Bi3SbTe6 in R-3m, No. 166, neutral vacancy on the Bi sublattice, Bi-rich; r2SCAN+rVV10; formation energy without structural relaxation: 2.25 eV